Computed values

DFT (LDA) run on cubic Pd3In (#221) finished: cell volume = 60.73 Å³, number of atoms in the cell = 4
DFT (r2SCAN) run on triclinic Zr6RuC (#2) finished: cell volume = 158.5 Å³, number of formula units Z = 1, volume per atom = 19.81 Å³
r2SCAN+rVV10 run on cubic perovskite BaNbO3 (#221) finished: cell volume = 68.35 Å³, number of formula units Z = 1
r2SCAN+rVV10 run on triclinic C13H15BrNO5Re (#2) finished: cell volume = 753.1 Å³, number of formula units Z = 2
DFT (r2SCAN) run on tetragonal W2Al3 (#139) finished: cell volume (10 atoms) = 153.2 Å³
hybrid DFT (HSE06) run on cubic K2LiGaF6 (#225) finished: cell volume = 513.7 Å³, number of atoms in the cell = 40, volume per atom = 12.84 Å³
PET-OMAD-S+D3(BJ) (machine-learned potential) run on rhombohedral Sb3AsSe3 (#160) finished: cell volume (hexagonal axes) = 543.5 Å³, number of atoms in the cell = 21
r2SCAN+rVV10 run on tetragonal In2Te2Se (#109) finished: cell volume = 800.2 Å³, number of formula units Z = 4